Mo on InGaAs2(110) | r2SCAN | interface energy 1.34 J m⁻²
Au on InAlAs2(001) | r2SCAN | interface energy 0.42 J m⁻²
ScRh on F-terminated diamond(001) | r2SCAN | interface energy -2.39 J m⁻²
VAu₂ contact to aluminum nitride (0001) | r2SCAN | interface energy 1.42 J m⁻²
lutetium contact to germanium(111) | r2SCAN | interface energy -2.88 J m⁻²
dicobalt silicide contact to InGaP₂(001) | r2SCAN | interface energy 1.24 J m⁻²